crystal, symmetry, functional, resistivity–mean free path product along the worst axis [×10⁻¹⁶ Ω m²]
TiTaC2, P4/mmm, r2SCAN, 9.64